cubic MnRuRhGe (F4̄3m, no. 216) / r2SCAN (remark: metallic, and in good metals electrons carry most of the heat) / ratio of bulk modulus to shear modulus: 2.13 / compressional wave velocity: 5.94 km s⁻¹ / sound velocity vT (shear mode): 3.19 km s⁻¹ / mean sound velocity vm: 3.56 km s⁻¹ / Debye temperature: 445 K / minimal lattice thermal conductivity (k_min): 1.2 W m⁻¹ K⁻¹
orthorhombic Y₃Rh₂Ga₉ (Immm, no. 71) / r2SCAN (remark: metallic, and in good metals electrons carry most of the heat) / ratio of bulk modulus to shear modulus: 1.61 / compressional wave velocity: 5.16 km s⁻¹ / sound velocity vT (shear mode): 3.01 km s⁻¹ / mean sound velocity vm: 3.34 km s⁻¹ / Debye temperature: 382 K / minimal lattice thermal conductivity (k_min): 0.92 W m⁻¹ K⁻¹
monoclinic Bi₂CoSnO₆ (P2₁/c, no. 14) / r²SCAN+U / ratio of bulk modulus to shear modulus: 2.63 / compressional wave velocity: 5.10 km s⁻¹ / sound velocity vT (shear mode): 2.56 km s⁻¹ / mean sound velocity vm: 2.87 km s⁻¹ / Debye temperature: 365 K / minimal lattice thermal conductivity (k_min): 1.0 W m⁻¹ K⁻¹
orthorhombic V₃BO₆ (Pnma, no. 62) / r²SCAN+U / ratio of bulk modulus to shear modulus: 1.94 / compressional wave velocity: 8.67 km s⁻¹ / sound velocity vT (shear mode): 4.79 km s⁻¹ / mean sound velocity vm: 5.33 km s⁻¹ / Debye temperature: 746 K / minimal lattice thermal conductivity (k_min): 2.2 W m⁻¹ K⁻¹